Computed values

1. Ag4In4S6TeSe (P1, triclinic): PET-MAD-S 1.6 (machine-learned potential) ΔHf -0.55 eV per atom
2. HfS2Cl2 (C2/m), sheet, 1 layer: vdW-DF3-opt2 (remark: doubtful: it includes the strain energy of another functional's geometry) ΔHf -1.53 eV per atom